According to r²SCAN, Cu$_3$Ti$_2$Zr$_3$ (Immm) has a volume of the conventional unit cell of 277.3 Å³ and a number of atoms in the cell of 16.
According to r2SCAN+rVV10, BBe$_2$F$_2$NaO$_3$ (R$\bar{3}$c) has a unit-cell volume (hexagonal axes, 54 atoms) of 507.6 Å³ and a volume per atom of 9.400 Å³.
At the GGA-PBEsol level, Ag$_5$Y (P4/mmm) shows a unit cell volume of 112.5 Å³ and a number of atoms in the cell of 6.
According to r²SCAN, BaF$_6$KRu (I$\bar{4}$) has a conventional cell volume of 279.4 Å³ and a number of formula units Z of 2.
According to r²SCAN, CaMgSn (Pnma) has a unit cell volume of 323.2 Å³, a number of atoms in the cell of 12 and a volume per atom of 26.93 Å³.
At the r²SCAN level, HfMoSi (Pnma) shows a unit cell volume of 197.4 Å³ and a number of atoms in the cell of 12.
At the r²SCAN level, Ba$_4$CoFeN$_4$ (P2$_1$/m) shows a unit-cell volume (Z = 6) of 1355 Å³ and a volume per atom of 22.59 Å³.
At the MACE-MPA-0 (machine-learned potential) level, Ca$_2$O$_3$Ta (C2/m) shows a unit cell volume of 152.0 Å³ and a number of atoms in the cell of 12.